First-principles data

Co₂NiPd [P2₁/m] / vdW-DF-C09 (remark: another spin order may be lower) / net magnetic moment 4.39 μB per formula unit
Mo₂Mn₂₁C₆ [Fm-3m] / r²SCAN / total magnetic moment per formula unit 15.00 μB
MgCd2Se3 [Cc] / r²SCAN / magnetic moment per formula unit 0.00 μB
GdZnPO [R-3m] / r²SCAN / magnetic moment 0.00 μB per formula unit
GdHf3Ti7TaO24 [Pm] / r²SCAN (remark: the magnetic order is undecided) / magnetic moment 7.00 μB per formula unit
orthorhombic PVO₄ [Cmcm] / r2SCAN+D3(BJ)-ATM (remark: not the ground state) / total magnetic moment 2.00 μB/formula unit
HfAsS [P4/nmm] / r²SCAN / magnetic moment per formula unit 0.00 μB
TiTa2VS8 [P2/m] / r2SCAN+rVV10 (remark: another spin order may be lower) / net moment per formula unit 1.87 μB